Simulation summary

## tetragonal Al5 Ir1 (space group I4/mcm)
r2SCAN meta-GGA results
shear modulus: 56.8 GPa
modulus of elasticity: 147 GPa
transverse contraction ratio: 0.29
ρ_calc: 5.45 g/cm³
bulk modulus −V(∂P/∂V): 116 GPa
A^U: 0.95

## monoclinic C10H10CdCl2N2 (space group P2_1/c)
r2SCAN+rVV10 results
shear modulus: 5.5 GPa
modulus of elasticity: 14.7 GPa
transverse contraction ratio: 0.33
ρ_calc: 2.02 g/cm³
bulk modulus −V(∂P/∂V): 13.3 GPa
A^U: 3.9

## orthorhombic Ca3 La3 Pt4 (space group Amm2)
r2SCAN meta-GGA results
shear modulus: 20.0 GPa
modulus of elasticity: 54.5 GPa
transverse contraction ratio: 0.36
ρ_calc: 8.35 g/cm³
bulk modulus −V(∂P/∂V): 64.6 GPa
A^U: 0.13

## tetragonal Al4 Co3 Fe1 (space group P4/mmm)
r2SCAN meta-GGA results
shear modulus: 119 GPa
modulus of elasticity: 287 GPa
transverse contraction ratio: 0.21
ρ_calc: 6.06 g/cm³
bulk modulus −V(∂P/∂V): 162 GPa
A^U: 0.31

## triclinic (C6H10N2)Cl2 (space group P-1)
r2SCAN+rVV10 results
shear modulus: 7.8 GPa
modulus of elasticity: 20.9 GPa
transverse contraction ratio: 0.34
ρ_calc: 1.57 g/cm³
bulk modulus −V(∂P/∂V): 18.8 GPa
A^U: 3.7

## monoclinic Ca2 Ga1 Ir2 Mg3 (space group Cm)
r2SCAN meta-GGA results
shear modulus: 28.0 GPa
modulus of elasticity: 71.9 GPa
transverse contraction ratio: 0.28
ρ_calc: 5.91 g/cm³
bulk modulus −V(∂P/∂V): 53.7 GPa
A^U: 0.70

## rhombohedral Cd1 S1 Se1 Zn1 (space group R3m)
r2SCAN meta-GGA results
shear modulus: 21.9 GPa
modulus of elasticity: 58.6 GPa
transverse contraction ratio: 0.34
ρ_calc: 5.00 g/cm³
bulk modulus −V(∂P/∂V): 59.8 GPa
A^U: 1.1

## La5Zn2O2 (space group Ima2)
r2SCAN+rVV10 results
shear modulus: 18.0 GPa
modulus of elasticity: 48.9 GPa
transverse contraction ratio: 0.36
ρ_calc: 6.09 g/cm³
bulk modulus −V(∂P/∂V): 59.0 GPa
A^U: 0.69

## RhW7Se16 (space group Amm2)
r2SCAN+rVV10 results
shear modulus: 33 GPa
modulus of elasticity: 80 GPa

## tetragonal Cd2 In1 Na1 S4 (space group I-42m)
r2SCAN meta-GGA results
shear modulus: 13 GPa
modulus of elasticity: 37 GPa

## Tl2Si2O5 (space group Fm-3m)
r2SCAN meta-GGA results
shear modulus: 12 GPa
modulus of elasticity: 31 GPa

## trigonal Ba1 Ge2 Sr1 Zn2 (space group P-3m1)
r2SCAN meta-GGA results
shear modulus: 37.0 GPa
modulus of elasticity: 88.5 GPa
transverse contraction ratio: 0.20
ρ_calc: 5.34 g/cm³
bulk modulus −V(∂P/∂V): 47.7 GPa
A^U: 0.32

## double perovskite Sr2NiTeO6 (space group C2/m)
r2SCAN+U results
shear modulus: 47.7 GPa
modulus of elasticity: 129 GPa
transverse contraction ratio: 0.35
ρ_calc: 6.12 g/cm³
bulk modulus −V(∂P/∂V): 143 GPa
A^U: 2.4
observed: density = 6.15 g/cm³ (monoclinic distorted perovskite, X-ray density, X-ray diffraction)

## tetragonal Ag1 As1 In2 Se2 (space group I-4m2)
r2SCAN+rVV10 results
shear modulus: 16 GPa
modulus of elasticity: 44 GPa

## orthorhombic O3 Ti1 Tl2 (space group Pnma)
r2SCAN+rVV10 results
shear modulus: 16 GPa
modulus of elasticity: 42 GPa

## tetragonal Nb1 Pt4 Zn3 (space group P4/mmm)
r2SCAN meta-GGA results
shear modulus: 82.9 GPa
modulus of elasticity: 219 GPa
transverse contraction ratio: 0.32
ρ_calc: 15.1 g/cm³
bulk modulus −V(∂P/∂V): 206 GPa
A^U: 0.54